Simulation summary

Crystal & Space group & Functional & Remark & Energy relative to the P42/mmc ordering [meV/atom] \\
\hline
CuInSn & P4/nmm, No. 129 & r²SCAN-L & doubtful: it includes the strain energy of another functional's geometry & 5.302 \\